{"formula": "perovskite KTaO3", "xc": "HSE06", "cell volume [Å³]": 63.34, "number of atoms in the cell": 5}
{"formula": "InGa3PSb3", "sg": "P3m1, no. 156", "xc": "r²SCAN", "cell volume [Å³]": 225.2, "number of formula units Z": 1}
{"formula": "Cu2InAlS3Se", "sg": "P1, no. 1", "xc": "PBEsol", "cell volume [Å³]": 161.7, "number of formula units Z": 1}
{"formula": "Lu6Al2N", "sg": "Fm-3m", "xc": "N12", "cell volume [Å³]": 804.9, "number of atoms in the cell": 36, "volume per atom [Å³]": 22.36}
{"formula": "Cs2HgGeCl6", "sg": "Fm-3m, no. 225", "xc": "PET-MAD-S 1.6 (machine-learned potential)", "cell volume [Å³]": 1190, "number of formula units Z": 4}
{"formula": "Hg7Cu", "sg": "I4/mmm, no. 139", "xc": "vdW-DF3-opt2", "cell volume (Z = 2) [Å³]": 361.9, "volume per atom [Å³]": 22.62}
{"formula": "ScSb", "sg": "P63/mmc, no. 194", "xc": "TM", "cell volume [Å³]": 123.1, "number of atoms in the cell": 4}
{"formula": "MgZn6O7", "sg": "C2/m, no. 12", "xc": "rigid-ion Morse (force field)", "cell volume [Å³]": 255.4, "number of atoms in the cell": 28}
{"formula": "FeCoAs2", "sg": "Pmn21, no. 31", "xc": "PET-OMAD-S (machine-learned potential)", "cell volume (Z = 2) [Å³]": 103.2}
{"formula": "andalusite (Al2SiO5)", "xc": "r²SCAN", "cell volume (32 atoms) [Å³]": 342.1}
{"formula": "LiH", "sg": "P63/mmc, no. 194", "xc": "PBE", "cell volume [Å³]": 37.36, "number of atoms in the cell": 4}
{"formula": "W2GaP", "sg": "P4mm", "xc": "r²SCAN", "cell volume [Å³]": 58.59, "number of atoms in the cell": 4}